Computed values

* orthorhombic Fe2 Mo1 O6 (space group Pbcn, orthorhombic): r2SCAN+U total magnetic moment 0.00 μB/formula unit
* rhombohedral rubidium hexafluorobismuthate (space group R-3, rhombohedral): HSE06 total spin moment 0.00 μB/formula unit
* monoclinic Cs2 Sn1 Te4 Zr1 (space group P2/m, monoclinic): r2SCAN+rVV10 magnetic moment 0.00 μB per formula unit
* ThMgAu2 (space group Fm-3m): r2SCAN magnetic moment 0.00 μB/formula unit